Calculated properties

Tb₂Co₃Ge₅ in #72, wavelength: 633, thickness: 10 by GGA-PBEsol => yellowness b* 0.0, chroma C* 2, share of sunlight that a flat surface absorbs 49 %, transmittance of daylight through a film 10 nm thick 24 %, width of the hyperbolic range of photon energy 0.00 eV, contrast of the reflectance between polarisations at 633 nm 5 points